{"formula": "triclinic Y11Nb3O24", "sg": "#1", "xc": "r²SCAN", "stiffness coefficient c11 [GPa]": 280, "stiffness coefficient c12 [GPa]": 102, "stiffness coefficient c13 [GPa]": 96.6, "stiffness coefficient c22 [GPa]": 277, "stiffness coefficient c23 [GPa]": 105, "stiffness coefficient c33 [GPa]": 247}
{"formula": "ZnSnO3", "sg": "Pnma", "xc": "r²SCAN", "stiffness coefficient c44 [GPa]": 92.3, "stiffness coefficient c55 [GPa]": 92.9, "stiffness coefficient c66 [GPa]": 71.6}
{"formula": "monoclinic Hf2ZrNi4As4", "sg": "#6", "xc": "r²SCAN", "stiffness coefficient c44 [GPa]": 78.4, "stiffness coefficient c55 [GPa]": 58.1, "stiffness coefficient c66 [GPa]": 76.3, "stiffness coefficient c15 [GPa]": -1.8, "stiffness coefficient c25 [GPa]": -7.5, "stiffness coefficient c35 [GPa]": -11.1}
{"formula": "triclinic C5H9N9O2S", "sg": "#2", "xc": "r²SCAN+rVV10", "stiffness coefficient c24 [GPa]": 4.7, "stiffness coefficient c25 [GPa]": -2.6, "stiffness coefficient c26 [GPa]": -12.1, "stiffness coefficient c34 [GPa]": 6.6, "stiffness coefficient c35 [GPa]": 5.7, "stiffness coefficient c36 [GPa]": -3.6}